{"compound": "trigonal Te(10-10) with a cubic KCl(100) overlayer", "method": "r2SCAN+rVV10", "work of separation W_sep [J m-2]": 0.204, "minimum atom–atom distance between film and substrate [Å]": 3.35, "potential step due to the interface dipole [eV]": -0.396}
{"compound": "hexagonal C(0001) with a TaN(10-10) (P-6m2) overlayer", "method": "r2SCAN+rVV10", "work of separation W_sep [J m-2]": 0.450, "minimum atom–atom distance between film and substrate [Å]": 3.39, "contact potential difference Φ(TaN) − Φ(C) [eV]": 1.13}